Simulation summary

Crystal & Symmetry & Method & Result \\
\hline
YIn2 & P6/mmm & DFT-r2SCAN & unit cell volume (Z = 1) 75.51 Å³ \\
orthorhombic F$_{6}$H$_{2}$NaO$_{6}$P$_{3}$ & Pbcn, No. 60 & r2SCAN+rVV10 & unit cell volume 957.6 Å³; number of formula units Z 4 \\
In2AlP2As & I4/mmm & PET-OMAD-S (machine-learned potential) & cell volume 234.7 Å³; number of formula units Z 2 \\
CaF2 & Fm-3m & DFT-r2SCAN & unit cell volume 161.3 Å³; number of atoms in the cell 12 \\